Simulation summary

MoTe2/MoSe2 vdW heterojunction
functional: r2SCAN+rVV10
areal binding energy: 17.28 meV Å⁻²
interlayer spacing: 3.699 angstrom
dipole-induced potential step at the interface: -0.087 eV

GaIn4IrLa in P4/mmm, tetragonal
functional: r2SCAN meta-GGA
bare conduction-electron plasma energy Ep: 4.87 eV
lowest bare plasma energy over all polarisations: 4.24 eV
lowest-energy plasmon: 12.54 eV
Q_LSP (−ε′/ε″) at 633 nm: 0.19
solar-weighted absorptance of an optically thick sample: 38 %
visible light transmission (VLT) through a 10 nm film: 22 %

CaTiS3 (calcium titanium sulfide) in Pnma, orthorhombic, hole-type charge carriers
functional: HSE06 with spin–orbit coupling
absolute Seebeck coefficient S(T = 300 K) at doping level N = 1e+18 cm⁻³: 377 μV K⁻¹
absolute Seebeck coefficient S(T = 300 K) at doping level N = 1e+19 cm⁻³: 199 μV K⁻¹
absolute Seebeck coefficient S(T = 300 K) at doping level N = 1e+20 cm⁻³: 87 μV K⁻¹
absolute Seebeck coefficient S(T = 300 K) at doping level N = 1e+21 cm⁻³: 42 μV K⁻¹

HfNiSi2V2 in R-3m, rhombohedral, lattice fixed to that of TiV2NiSi2
functional: TM
electronic DOS in a window of about ±0.2 eV centered on the Fermi energy: 0.950 states/eV per atom